At the a learned potential, quasi-harmonic to first order, at constant pressure, on a structure that the potential relaxed and DFT didn't level, LiCu2Ga4 (space group P4/mmm) shows a heat capacity at constant pressure at 300 K by a learned potential of 171.5 J/(mol K).

At the PET-OMAD-S (machine-learned potential) level, NbMo₂B₆ (space group R3̄m) shows an orientation-averaged linear thermal expansion coefficient αL(300 K) of 9.645 ppm/°C, a Grüneisen constant γ at room temperature of 2.405, a heat capacity at constant pressure (300 K) of 156.06 J/(mol K) and a 298.15 K entropy of 144.72 J/(mol K).

According to PET-OMAD-S (machine-learned potential), SrAl2Si2 (space group P-3m1) has a 298.15 K entropy of 135.40 J/(mol K).

According to PBEsol, quasi-harmonic to first order, at constant pressure, with the electrons' part, if any, YbPd (space group Pm-3m) has a heat capacity at constant pressure at 300 K by PBEsol of 53.0 J/(mol K).

According to r2SCAN+rVV10, harmonic, Li₂Ti₂WOF₁₄ (space group I4₁/a) has a r2SCAN ratio of the top to the bottom of the first phonon gap (1 if gapless) of 1.03, a DFT-r2SCAN zero point energy of 61.3 meV per atom and a S_vib(298 K, r2SCAN) of 472 J/(mol K).

At the PBEsol, quasi-harmonic to first order, at constant pressure, with the electrons' part, if any level, LaPtCu (space group P6₃/mmc) shows a heat capacity at constant pressure at 300 K by PBEsol of 74.7 J/(mol K).

At the PBEsol, harmonic level, rhombohedral lanthanum oxyfluoride (LaOF) (space group R3̄m) shows an ω_upper/ω_lower for the first phonon band gap (PBEsol, 1 if none) of 1, a PBEsol zero-point energy of 46.9 meV per atom and a PBEsol vibrational entropy S_vib at 298 K of 74.7 J/(mol K).

According to r2SCAN, harmonic, Nowotny–Juza LiCdP has a r2SCAN upper-to-lower edge frequency ratio of the lowest phonon band gap (1 if no gap) of 1.75, a DFT-r2SCAN zero point energy of 39.2 meV per atom and a S_vib(298 K, r2SCAN) of 88.5 J/(mol K).

According to PBEsol, harmonic, NaTl₃Te₄ (space group I422) (element: Na) has an ω_upper/ω_lower for the first phonon band gap (PBEsol, 1 if none) of 1.2, a PBEsol zero-point energy of 13.6 meV per atom, a PBEsol vibrational entropy S_vib at 298 K of 438.4 J/(mol K), a phonon band centre of the Na sublattice (DFT-PBEsol) of 86 cm^-1, a Na-sublattice mean force constant with the PBEsol functional of 10 N/m and a DFT-PBEsol per-axis ⟨u²⟩^(1/2) of Na at T = 0 K of 0.0965 angstrom.

At the DFT-LDA level, B1 scandium arsenide (ScAs) shows an orientation-averaged linear thermal expansion coefficient αL(300 K) of 9.829 ppm/°C, a Grüneisen constant γ at room temperature of 1.472, a heat capacity at constant pressure (300 K) of 46.94 J/(mol K) and a 298.15 K entropy of 57.78 J/(mol K).

According to GGA-PBEsol, cubic BaF2 (space group Fm-3m) has a lowest q = 0 optical phonon frequency ν_opt (minus sign if imaginary) of 182.0 cm^-1, an orientation-averaged linear thermal expansion coefficient αL(300 K) of 18.15 ppm/°C, a Grüneisen constant γ at room temperature of 1.698, a heat capacity at constant pressure (300 K) of 71.67 J/(mol K) and a 298.15 K entropy of 95.46 J/(mol K). Measurements on BaF2 (Fm-3m) find a Grüneisen parameter of 1.57 (high-temperature value, thermal expansion), a heat capacity of 71.21 J/(mol K) (fluorite, 298 K) and a standard entropy of 23.03 cal/(mol K) (298 K).

At the GGA-PBEsol level, RbLiS (space group P4/nmm) shows a 298.15 K entropy of 98.22 J/(mol K).

According to a learned potential, quasi-harmonic to first order, at constant pressure, on a structure that the potential relaxed and DFT didn't, beryllium carbide (Be2C) (space group Fm3̄m) has a heat capacity at constant pressure at 300 K by a learned potential of 38.7 J/(mol K). Measurements on it find a heat capacity of 41.97 J/(mol K) (ceramic, 302 to 372 K, 2-12 wt% impurities or additions, over 90% dense).

At the PET-MAD corrected by r2SCAN, by thermodynamic integration level, D023 titanium trialuminide (TiAl3) shows a Tm of 1860 K, a heat of fusion by a potential corrected by DFT of 131.6 kJ/mol and a volume change on fusion from a machine-learning potential with DFT corrections of 11.2 %. When TiAl3 (D0_22, I4/mmm) is measured, the melting point is 1673 K (incongruent, peritectic to liquid + TiAl).

According to PET-OMAD, anharmonic (SCPH), on a structure that the potential relaxed and DFT didn't, TaPdPt₂ (space group I4/mmm) (temperature: 1000) has a vibrational entropy at 1000 K from SCPH with a machine-learning potential of 267.2 J/(mol K) and a SCPH stabilisation temperature with a machine-learned force field of 0.0 K.

According to PET-OMAD-S (machine-learned potential), AlBAs₂ (space group P4̄m2) has a 298.15 K entropy of 92.96 J/(mol K).

At the PET-OMAD, quasi-harmonic to first order, at constant pressure (on a structure that the potential relaxed and DFT didn't) level, TiTa2Re (space group Fm-3m) shows a heat capacity at constant pressure at 300 K by a learned potential of 96.0 J/(mol K).

At the r2SCAN, harmonic, at constant volume level, HfSi₃₁ (space group I4̄3m) shows a CV(298 K) from r2SCAN harmonic phonons of 640 J/(mol K).

According to GGA-PBE, rock-salt NaBr (space group Fm-3m) has an orientation-averaged linear thermal expansion coefficient αL(300 K) of 44.35 ppm/°C, a Grüneisen constant γ at room temperature of 1.760, a heat capacity at constant pressure (300 K) of 52.18 J/(mol K) and a 298.15 K entropy of 89.20 J/(mol K). Experimentally, it has a linear thermal expansion coefficient of 42 10⁻⁶/K (300 K), a Grüneisen parameter of 1.55 (NaCl structure, high-temperature limit), a heat capacity of 50.8 J/(mol K) (275.63 K) and a standard entropy of 86.8 J/(mol K) (298 K).

At the PBEsol, harmonic level, LiPtH₂ (space group P4/mmm) (element: H) shows an ω_upper/ω_lower for the first phonon band gap (PBEsol, 1 if none) of 1.44, a PBEsol zero-point energy of 102.3 meV per atom, a PBEsol vibrational entropy S_vib at 298 K of 73.2 J/(mol K), a phonon band centre of the H sublattice (DFT-PBEsol) of 904 cm^-1, a H-sublattice mean force constant with the PBEsol functional of 65 N/m and a DFT-PBEsol per-axis ⟨u²⟩^(1/2) of H at T = 0 K of 0.1606 angstrom.

According to PET-MAD, harmonic (on a structure that the potential relaxed and DFT didn't), LiBeN (space group P2₁3) has an edge ratio ν_high/ν_low of the lowest-lying vibrational band gap predicted by an ML potential (1 for a gapless spectrum) of 1.04, a MLIP zero-point energy E_ZPE of 102.1 meV per atom, a MLIP vibrational entropy S_vib at 298 K of 27.3 J/(mol K) and a harmonic vibrational heat capacity at T = 298 K using a machine-learning force field (MLFF) of 43.5 J/(mol K).

According to PET-OMAD-S (machine-learned potential), B2 RuTi has an orientation-averaged linear thermal expansion coefficient αL(300 K) of 7.759 ppm/°C, a Grüneisen constant γ at room temperature of 1.787, a heat capacity at constant pressure (300 K) of 46.16 J/(mol K) and a 298.15 K entropy of 53.68 J/(mol K).

According to PBEsol, harmonic, ordered NaBr₀.₂₅Cl₀.₇₅ (space group Pm3̄m) has an ω_upper/ω_lower for the first phonon band gap (PBEsol, 1 if none) of 1.05, a PBEsol zero-point energy of 24.4 meV per atom and a PBEsol vibrational entropy S_vib at 298 K of 76.8 J/(mol K).

According to GGA-PBEsol, CsRb3H4 (space group Pm-3m) (remark: doubtful) has an orientation-averaged linear thermal expansion coefficient αL(300 K) of 38.65 ppm/°C, a Grüneisen constant γ at room temperature of 1.138, a heat capacity at constant pressure (300 K) of 165.20 J/(mol K) and a 298.15 K entropy of 265.20 J/(mol K).